We ran DFT (PBEsol) on rhombohedral Cu2 Pt2 Zn1 [R-3m, No. 166] (remark: without LO-TO splitting) and found that its highest zone-center phonon frequency is 245 cm-1.